Within AM05, D023 HfAl3 [I4/mmm] is found to have a unit cell volume (16 atoms) of 267.7 Å³.
Within r²SCAN, MnAlSiN3 [Cc] is found to have a unit cell volume (Z = 4) of 255.6 Å³.
germanium was studied in PBEsol, where its unit cell volume equals 182.7 Å³ and its number of atoms in the cell equals 8.
Within PBEsol, Sc3In3AlN7 [Cm] is found to have a unit cell volume of 319.5 Å³, a number of formula units Z of 2 and a volume per atom of 11.41 Å³.
Within PBEsol, KAgCdTe2 [I-4m2] is found to have a unit cell volume (10 atoms) of 299.4 Å³.
Within PBEsol, rutile germanium oxide [P4_2/mnm] is found to have a unit cell volume of 56.44 Å³ and a number of atoms in the cell of 6.
Within r2SCAN+rVV10, C19H17BrO2 [P-1] is found to have a unit cell volume (Z = 2) of 761.3 Å³ and a volume per atom of 9.760 Å³.
Within r2SCAN+D4, SrCaO2 [P-4m2] is found to have a unit cell volume (4 atoms) of 78.02 Å³ and a volume per atom of 19.51 Å³.
LaNb4C4 [I4/m] was studied in r²SCAN, where its unit cell volume (Z = 2) equals 257.6 Å³.
Within HSE06, LaLu3S6 [P2_1/m] is found to have a unit cell volume of 460.4 Å³, a number of atoms in the cell of 20 and a volume per atom of 23.02 Å³.
Within r²SCAN, InGa3SbAs3 [Pm] is found to have a unit cell volume of 204.8 Å³, a number of formula units Z of 1 and a volume per atom of 25.59 Å³.
Within PBEsol, Na2TeO4 [I4/mmm] is found to have a unit cell volume of 185.6 Å³ and a number of formula units Z of 2.
Within BLYP, Co2GaGe2 [P-3m1] is found to have a unit cell volume (5 atoms) of 75.03 Å³.
Within PBEsol, LaYAl2O6 [R32] is found to have a unit cell volume (hexagonal axes) of 315.7 Å³ and a number of formula units Z of 3.
Within HISS, tin(II) fluoride [P4/nmm] is found to have a unit cell volume (6 atoms) of 89.61 Å³ and a volume per atom of 14.93 Å³.
Within r²SCAN, CdFe2Te4 [P2_1] is found to have a unit cell volume of 449.3 Å³, a number of atoms in the cell of 14 and a volume per atom of 32.09 Å³.
La2Zr2O7 [Fd-3m] was studied in HSE06, where its unit cell volume (88 atoms) equals 1254 Å³.
Zn3Al3Ga2 [R-3m] was studied in HISS (remark: doubtful: it relaxed to a cell whose proportions differ from the given one's by over 8%), where its unit cell volume (hexagonal axes) equals 382.6 Å³ and its number of atoms in the cell equals 24.
BaCaAu2Bi2 [P-3m1] was studied in PET-MAD-S 1.6 (machine-learned potential), where its unit cell volume equals 179.3 Å³ and its number of atoms in the cell equals 6.
Within PBE, MnFeMoO6 [I2_12_12_1] is found to have a unit cell volume (36 atoms) of 1359 Å³.
Within r²SCAN, EuCuOSe [P4/nmm] is found to have a unit cell volume of 140.6 Å³, a number of formula units Z of 2 and a volume per atom of 17.57 Å³.
Within PET-MAD-S 1.6 (machine-learned potential), Ag2CuAl [I-4m2] is found to have a unit cell volume of 120.6 Å³, a number of atoms in the cell of 8 and a volume per atom of 15.08 Å³.
Within SCAN, RhSn2 [Fm-3m] is found to have a unit cell volume of 252.6 Å³ and a number of formula units Z of 4.
Within r2SCAN+U, BaAgFeIrO6 [R3] is found to have a unit cell volume (hexagonal axes) of 367.5 Å³ and a number of formula units Z of 3.